Calculated properties

TiCu3Au2 in P-62m, hexagonal by r²SCAN (remark: the magnetic order is undecided) => net moment 0.28 μB per formula unit
Mn3Rh4Ge in R-3m, rhombohedral by r²SCAN => net moment 0.00 μB per formula unit
Ba2TeF2 in I4/mmm, tetragonal by rev-vdW-DF2 => net moment 0.00 μB per formula unit
Hf3AlC in Cmcm, orthorhombic by PBEsol => net moment 0.00 μB per formula unit
Nb6IrPt in Pm-3 by r²SCAN => net moment 0.00 μB per formula unit
perovskite YTiO3 in Pnma by r²SCAN+U => net moment 1.0 μB per formula unit
SmMoN3 in R3c, rhombohedral by HSE06 (remark: 4f moments left out) => net moment 0.00 μB per formula unit
LiMo2Ga3 in P4_132, cubic by r²SCAN => net moment 0.00 μB per formula unit
BaPtSi3 in I4mm, tetragonal by r²SCAN+rVV10 => net moment 0.00 μB per formula unit
BaV2Sb2O7 in R32, rhombohedral by r²SCAN => net moment 0.00 μB per formula unit
Cu11O3 in I-4m2, tetragonal by r²SCAN (remark: the magnetic order is undecided) => net moment 0.3 μB per formula unit
Ba2TiMoO6 in Fm-3m, cubic by r²SCAN => net moment 0.00 μB per formula unit